Computed values

germanium monosulfide (GeS) in #186, for T = 300 K by r2SCAN+rVV10 → v_median of heat carriers along the axis of smallest κ 1.4 km s⁻¹, median lifetime of the phonons responsible for heat conduction along the hardest heat-flow direction 3.2 ps